Computed values

Fe2Rh3Pd3 in Pmmm / r²SCAN / states at the Fermi level per eV per atom of its element (Fe 3d): 0.32 / states at the Fermi level per eV per atom of its element (Rh 4d): 1.03 / states at the Fermi level per eV per atom of its element (Pd 4d): 0.58
Ti$_3$Pt/CdSe (0001) interface / r²SCAN / interface energy: -0.27 J/m²
Cs4VTe4 in P42/nmc / r2SCAN+rVV10 / electrons per atom (filled shells, Te 5p): 4.9 / band centre from the valence band top (filled shells, Te 5p): -1.71 eV
IrCoTaMg in F$\bar{4}$3m, No. 216 / r²SCAN / unscreened plasma energy of free electrons: 2.99 eV / lowest plasmon: 16.27 eV / sunlight absorbed by an opaque piece: 50 % / daylight through a 10 nm film: 21 % / mean interband ε2 from 800 to 2500 nm: 23
AlNiTa$_2$ in P4mm, No. 99 / r²SCAN / states at the Fermi level: 0.56 per eV per atom
La4PdAl in P21/m / r²SCAN / colour CIELAB (L*): 84 / colour CIELAB (a*): -1 / colour CIELAB (b*): 6 / colour CIELAB (C*): 6
Ca6GaN5 in P63/mcm, Pr on Ca's site, in the growth that favours it most / r2SCAN with HSE06 band edges / formation energy with Fermi level in mid gap: -0.45 eV
Zn$_4$CdTe$_5$ in I$\bar{4}$, No. 82 / r²SCAN / bulk modulus: 48 GPa
Pd$_2$ScSi in Cmcm, No. 63 / r²SCAN / permittivity at 633 nm (ε1): 3.5 / permittivity at 633 nm (ε2): 18
FeMnB in Cmcm, No. 63, (1 1 1)-oriented surface / r²SCAN / surface energy: 2.2 J/m2
lanthanum oxytelluride (La$_2$O$_2$Te) in I4/mmm, No. 139 / HSEsol / calculated least direct gap: 3.02 eV
HfClI3 in P63mc / r2SCANh / calculated smallest direct gap: 4.146 eV
Np$_2$UNa$_3$N$_6$ in C2/m, No. 12 / r²SCAN / cohesive energy: 5.02 eV/atom / density: 8.03 g/cm³ / formation energy with spin-orbit coupling: -1.210 eV/atom
GaIn$_2$Mg$_8$ in C2/m, No. 12 / r²SCAN / elastic constant (C46): -0.4 GPa
CaAsO2Cl in P21/m / r²SCAN / lowest optical phonon at the zone centre (negative if imaginary): -244.0 cm⁻¹ / mean electronic relative permittivity: 3.498 / long-wavelength refractive index (mean over directions): 1.870
Zn$_4$Pt$_4$Ca$_3$ in Immm, No. 71 / r²SCAN / bulk modulus: 96 GPa